DFT results

Task: estimate the DFT-r2SCAN result for HfNF (P21/c) (at 300 K).
Answer: frequency below which heat is carried (50%) 82 cm-1 and frequency below which heat is carried (90%) 553 cm-1

Task: estimate the r²SCAN+rVV10 result for InSiTe3 (C2/m) (at 300 K).
Answer: frequency below which heat is carried (50%) 26 cm-1 and frequency below which heat is carried (90%) 58 cm-1

Q: What does DFT-r2SCAN give for LaC2IO6 (C2/c) (at 300 K)?
A: The frequency below which heat is carried (50%) is 49 cm-1 and the frequency below which heat is carried (90%) is 117 cm-1.

Q: What does DFT-r2SCAN give for trigonal Li₃GdSb₂ (P3̄m1, trigonal) (at 300 K)?
A: The frequency below which heat is carried (50%) is 49 cm-1 and the frequency below which heat is carried (90%) is 80 cm-1.